Computed values

Formula  Space group  Method  Result
Ca2Ni5Cu5  No. 47  r²SCAN  elastic modulus c44 55.0 GPa; elastic modulus c55 57.1 GPa; elastic modulus c66 66.3 GPa
Sc3Cu4Ge4  Immm  r2SCAN, from the optical spectrum  ω_p,intra 3.13 eV